DFT results

1. MoO₂F in I4/m: r2SCAN+U formation energy -2.16 eV per atom
2. La6GePb2 in Amm2: hybrid DFT (HSE06) formation energy -0.67 eV per atom
3. TlCaSbI₆ in P312: r2SCAN+rVV10 formation energy -0.91 eV per atom
4. MgAgAuIn in F4̄3m: DFT (r2SCAN) formation energy -0.30 eV per atom
5. NiAgAl₄ in P3m1: DFT (LDA) (remark: doubtful: it includes the strain energy of another functional's geometry) formation energy -0.17 eV per atom
6. sodium chloride (NaCl): SCAN formation energy -2.12 eV per atom [experiment: formation enthalpy = -411.4 kJ/mol (298 K)]
7. GaNb₃N₆ in Cm: DFT (r2SCAN) formation energy -0.79 eV per atom
8. IrIn₅ in Pmma: DFT (r2SCAN) formation energy -0.18 eV per atom
9. Sr₂Sb₃ in P2₁/c: r2SCAN+rVV10 formation energy -0.97 eV per atom
10. Ni2Sc3B2N3 in I4/mmm: DFT (r2SCAN) formation energy -1.41 eV per atom
11. Tc5CoIr2 in Amm2: DFT (r2SCAN) formation energy -0.18 eV per atom
12. CsTaSBr₄ in C2: DFT (r2SCAN) formation energy -1.39 eV per atom
13. Ni₂Sn₃ in P3̄m1: vdW-DF2 formation energy 0.06 eV per atom
14. Cs₃AgMg₂Br₈ in P3̄m1: r2SCAN+rVV10 formation energy -1.66 eV per atom
15. LaBiPdS5 in Pca21: r2SCAN+rVV10 formation energy -1.03 eV per atom
16. BaAu₇Ge₂ in Cmmm: DFT (r2SCAN) formation energy -0.24 eV per atom